rock-salt PbTe (space group Fm$\bar{3}$m) was studied in SevenNet-l3i5 (machine-learned potential), where its conventional cell volume equals 283.3 Å³ and its number of formula units Z equals 4.